r2SCAN with HSE06 band edges gives interstitial N in InGa3N4 (P-43m) (in equilibrium with the phases into which the crystal would decompose) (remark: further charges may be stable) a formation energy with the Fermi level at midgap of 3.77 eV.
r2SCAN with HSE06 band edges gives a N-site vacancy (V_{N}) in GaInN2 (Pmc21) (site 2b at 0.5 0.36 0.14, in equilibrium with the phases into which the crystal would decompose) (remark: further charges may be stable) a formation energy with the Fermi level at midgap of 0.76 eV.
r2SCAN with HSE06 band edges predicts that an O self-interstitial (O_{i}) in La2MgO6Pt (P21/c) (in the growth that favours it most) (remark: further charges may be stable) has a formation energy with the Fermi level at midgap of 2.88 eV.
r2SCAN+rVV10 with HSE06 band edges predicts that an O self-interstitial (O_{i}) in Tl2TeO3 (thallium tellurite) (P21/c) (in the growth that favours it most) (remark: further charges may be stable) has a formation energy with the Fermi level at midgap of 1.12 eV.
r2SCAN with HSE06 band edges predicts that an interstitial H atom (H_{i}) in N4Sr3W (Pmn21) (in the growth that favours it most) has a formation energy with the Fermi level at midgap of 0.85 eV.
r2SCAN with HSE06 band edges gives Ti replacing vanadium (Ti_{V}) in β-silver metavanadate (Cm) (site 2a at 0.42 0 0.64, in equilibrium with the phases into which the crystal would decompose) a formation energy with the Fermi level at midgap of 0.81 eV.
r2SCAN with HSE06 band edges gives Mg replacing In (Mg_{In}) in CuAu-ordered copper indium sulfide (in the growth that favours it most) a formation energy with the Fermi level at midgap of 0.31 eV.
r2SCAN with HSE06 band edges gives Pm on Ga's site in Ga27As26N (P1) (site 1a at 0.7 0.38 0.38, in the growth that favours it most) a formation energy with the Fermi level at midgap of 1.31 eV.
r2SCAN with HSE06 band edges gives interstitial H in Ba3(AsO4)2 (R-3m) (in the growth that favours it most) a formation energy with the Fermi level at midgap of 0.72 eV.
r2SCAN with HSE06 band edges gives interstitial Al in GaAl7O12 (R-3) (in the growth that favours it most) a formation energy with the Fermi level at midgap of 4.70 eV.
r2SCAN with HSE06 band edges predicts that an interstitial H atom (H_{i}) in orthorhombic zinc silicon nitride (Pna21) (in the growth that favours it most) has a formation energy with the Fermi level at midgap of 1.85 eV.
r2SCAN with HSE06 band edges gives Cr on Mg's site in MgZn7Se8 (F-43m) (in the growth that favours it most) a formation energy with the Fermi level at midgap of 0.77 eV.
r2SCAN with HSE06 band edges gives a Ti-site vacancy (V_{Ti}) in O7PbTi3 (P21/m) (site 2e at 0.25 0.25 0.66, in the growth that favours it most) (remark: further charges may be stable) a formation energy with the Fermi level at midgap of 1.20 eV.
r2SCAN with HSE06 band edges predicts that a Sc self-interstitial (Sc_{i}) in 2H-copper scandium oxide (P63/mmc) (in the growth that favours it most) (remark: further charges may be stable) has a formation energy with the Fermi level at midgap of 7.34 eV.
r2SCAN+rVV10 with HSE06 band edges predicts that F replacing O (F_{O}) in C12H10CdN2O8 (P2/c) (site 4g at 0.04 0.2 0.61, in equilibrium with the phases into which the crystal would decompose) (remark: further charges may be stable) has a formation energy with the Fermi level at midgap of 0.75 eV.
r2SCAN+rVV10 with HSE06 band edges gives N replacing Bi (N_{Bi}) in half-Heusler BiLaPd (in the growth that favours it most) a formation energy with the Fermi level at midgap of 3.23 eV.
r2SCAN+rVV10 with HSE06 band edges predicts that Al replacing Zn (Al_{Zn}) in Cd4Te5Zn (R3m) (in the growth that favours it most) has a formation energy with the Fermi level at midgap of -0.02 eV.
r2SCAN with HSE06 band edges predicts that an interstitial H atom (H_{i}) in O8RhSr4Ta (Cmmm) (in the growth that favours it most) (remark: further charges may be stable) has a formation energy with the Fermi level at midgap of 1.32 eV.
r2SCAN+rVV10 with HSE06 band edges predicts that Te replacing I (Te_{I}) in TmOI (thulium oxyiodide) (P4/nmm) (in the growth that favours it most) has a formation energy with the Fermi level at midgap of 0.51 eV.
r2SCAN with HSE06 band edges predicts that a Li antisite on the Al site (Li_{Al}) in AlK2LiP2 (Ibam) (in the growth that favours it most) (remark: further charges may be stable) has a formation energy with the Fermi level at midgap of 0.28 eV.
r2SCAN with HSE06 band edges gives an As self-interstitial (As_{i}) in As2CaO6 (P-31m) (in the growth that favours it most) a formation energy with the Fermi level at midgap of 4.25 eV.
r2SCAN+rVV10 with HSE06 band edges gives a S-site vacancy (V_{S}) in S3Sb4Se3 (P21/m) (site 2e at 0.06 0.25 0.88, in the growth that favours it most) (remark: further charges may be stable) a formation energy with the Fermi level at midgap of 0.64 eV.
r2SCAN+rVV10 with HSE06 band edges predicts that Li replacing Zn (Li_{Zn}) in CdSe2Zn (I-42d) (in the growth that favours it most) has a formation energy with the Fermi level at midgap of 0.22 eV.
r2SCAN with HSE06 band edges gives a Li-site vacancy (V_{Li}) in LiMo4Nd2O16Tl (C2/c) (in the growth that favours it most) (remark: further charges may be stable) a formation energy with the Fermi level at midgap of 0.42 eV.